First-principles data

[r2SCAN] La3Ni2B2N3 (I4/mmm): resistivity at 300 K (a) = 22 μΩ cm, resistivity at 300 K (c) = 72 μΩ cm
[r2SCAN] Ni3In2S2 (R-3m, #166): resistivity at 300 K (a) = 21 μΩ cm, resistivity at 300 K (c) = 47 μΩ cm
[PBEsol+SOC] W2CoB2 (Immm, #71): resistivity at 300 K (a) = 20 μΩ cm, resistivity at 300 K (b) = 16 μΩ cm, resistivity at 300 K (c) = 26 μΩ cm
[r2SCAN] InSnSb (P3m1, #156): resistivity at 300 K (a) = 21 μΩ cm, resistivity at 300 K (c) = 18 μΩ cm
[r2SCAN] C16 Zr2Ni (I4/mcm, #140): resistivity at 300 K (a) = 78 μΩ cm, resistivity at 300 K (c) = 120 μΩ cm
[PBEsol] MnCoGa2 (P4/mmm, #123): resistivity at 300 K (a) = 10 μΩ cm, resistivity at 300 K (c) = 7.7 μΩ cm
[r2SCAN] Y8C3NS4 (R-3m, #166): resistivity at 300 K (a) = 23 μΩ cm, resistivity at 300 K (c) = 25 μΩ cm
[PBEsol+SOC] Y2Ir2Cu (Immm, #71): resistivity at 300 K (a) = 46 μΩ cm, resistivity at 300 K (b) = 48 μΩ cm, resistivity at 300 K (c) = 44 μΩ cm
[r2SCAN] DyAl3 (P63/mmc, #194): resistivity at 300 K (a) = 15 μΩ cm, resistivity at 300 K (c) = 10 μΩ cm
[r2SCAN] La3Ru (Pnma): resistivity at 300 K (a) = 360 μΩ cm, resistivity at 300 K (b) = 390 μΩ cm, resistivity at 300 K (c) = 430 μΩ cm
[r2SCAN] LaPdAg (Pnma): resistivity at 300 K (a) = 29 μΩ cm, resistivity at 300 K (b) = 23 μΩ cm, resistivity at 300 K (c) = 39 μΩ cm
[r2SCAN] MgIn (P4/mmm, #123): resistivity at 300 K (a) = 5.1 μΩ cm, resistivity at 300 K (c) = 6.2 μΩ cm
[r2SCAN] YTiNi (P4/nmm, #129): resistivity at 300 K (a) = 45 μΩ cm, resistivity at 300 K (c) = 61 μΩ cm